{"compound": "monoclinic Ba3AgSn3", "space_group": "C2/m", "system": "(20-1) facet", "method": "the study of adsorption in HSE06 (starting from r2SCAN+rVV10's structures)", "ΔE_ads(COOH) at the HSE06 level [eV]": -1.25, "E_ads(COOH) − E_ads(HCOO) (HSE06) [eV]": 1.280, "ΔE_ads(HCOO) at the HSE06 level [eV]": -2.53}